DFT results

crystal; symmetry; case; theory; result; experimental value
cubic NaNbO3; -; at p = 4 GPa; r2SCAN meta-GGA; calculated bandgap energy 2.14 eV; NaNbO3 (cubic, Pm-3m) at ambient pressure: optical gap = 3.29 eV (powder, polymerised gel synthesis, UV-visible absorption)
orthorhombic Ni3P; #63; -; r2SCAN meta-GGA; "average frequency weighted by the Ni partial VDOS 200 cm^-1; average frequency weighted by the P partial VDOS 345 cm^-1"; -
Hf2SnO2; I4/mmm; (102) surface; r2SCAN meta-GGA; E_vac − E_F 3.61 eV; -
Ag2GaAlTe4; I-4; Al and Ga on each other's sites, charge: 0; r2SCAN+rVV10; defect formation energy E_form of a closely spaced antisite pair -0.01 eV; -